Calculated properties

DFT-r2SCAN run on Hf3MnRh2 (space group P4/mmm) finished: B0 = 186 GPa
DFT-r2SCAN run on As4Fe (space group C2221) finished: B0 = 111 GPa
DFT-r2SCAN run on In2O6TiZn (space group R3) finished: B0 = 184 GPa
r2SCAN+rVV10 run on RbSe6Th2 (space group Immm) finished: B0 = 44 GPa
DFT-r2SCAN run on Ag6F12In (space group R-3) finished: B0 = 67 GPa
DFT-r2SCAN run on LuS2Tl (space group R-3m) finished: B0 = 52 GPa
DFT-r2SCAN run on Hf4N3Sn2 (space group R-3m) finished: B0 = 143 GPa
DFT-PBEsol run on FO4RuSr (space group C2/m) finished: B0 = 29 GPa